First-principles data

Task: estimate the PET-OMAD-S (machine-learned potential) result for Ca4SO3 (Pm-3m).
Answer: isotropic shear modulus μ (Hill approximation) 62.69 GPa, VRH Young's modulus 151.4 GPa, ω_max(Γ) of the simulation cell 446.1 1/cm, Poisson's ratio (Hill) 0.207, vL (polycrystal) 7.409 km/s and isotropic aggregate VS 4.502 km/s

Q: What does r²SCAN, of the electrons alone give for BeCu2I4 (I-42m)?
A: The n_max − n_min is 0.001 and the optical index n is 2.219.